DFT-PBE gives lacunar spinel GaV4Se8 in No. 216 a V spin moment of 1.17 Bohr magnetons.